formula; symmetry; method; result
VAu3Te4; #215; PET-OMAD-S (machine-learned potential); "cell volume 240.8 Å³; number of atoms in the cell 8"
cubic perovskite GaLaO3; -; LDA; unit-cell volume (Z = 1) 57.62 Å³
Zn3Cu2La; #191; r2SCAN; "volume of the conventional unit cell 100.9 Å³; number of formula units Z 1"
Ga4Zn3Tl2S12; #82; r2SCAN+rVV10; "volume of the unit cell (42 atoms) 925.3 Å³; volume per atom 22.03 Å³"
NbLuC2; #166; PBE; unit cell volume (hexagonal axes, Z = 3) 150.5 Å³
Zn5Co; #155; r2SCAN; unit cell volume (hexagonal axes, 18 atoms) 232.0 Å³
NbVC2; #74; PET-OMat-S (machine-learned potential); "unit-cell volume 330.0 Å³; number of atoms in the cell 32"
GaBS3; #9; HSEsol; "cell volume V (Z = 4) 339.0 Å³; volume per atom 16.95 Å³"
Ni2Pd3CoFe2; #160; r2SCAN; unit cell volume (hexagonal axes, Z = 3) 307.3 Å³
ordered Si0.625Ge0.375; #215; PBE+D2; "unit cell volume (8 atoms) 165.0 Å³; volume per atom 20.63 Å³"
bct Sn; #139; LDA; unit cell volume (2 atoms) 50.93 Å³
Ag5TlS3; #193; HSE06; volume of the conventional unit cell (18 atoms) 427.3 Å³